Computed values

| crystal | space group | theory | (e31,f²/ε)_max [GPa] | hydrostatic piezoelectric coefficient dh [pC/N] | highest piezoelectric charge constant in shear [pC/N] | max. thickness-shear k² [%] |
|---|---|---|---|---|---|---|
| KHoTi2O6 | Cmmm | a symmetry test for piezoelectricity | 0.0 | 0.0 | 0.0 | 0.0 |